Computed values

Crystal & Symmetry & Case & Method & Result \\
\hline
Cu6Sn5 & C2/c & - & r2SCANh & elastic constant C33 157 GPa; elastic constant C44 45.7 GPa; elastic constant C66 47.7 GPa \\
Nb2TaVC4 & R-3m & - & SG4 & ΔE_f -0.60 eV atom⁻¹ \\
NbV3Te8 & R-3m & two-dimensional structure, 1L & r2SCAN+D3(BJ) & cleavage energy E_cl 0.41 J/m2 \\
Ta4CoSi & P4/mcc & - & DFT-r2SCAN & orbital-resolved DOS at E_F for Ta 5d (eV⁻¹ per Ta atom) 0.79; orbital-resolved DOS at E_F for Co 3d (eV⁻¹ per Co atom) 0.55; orbital-resolved DOS at E_F for Si 3p (eV⁻¹ per Si atom) 0.067 \\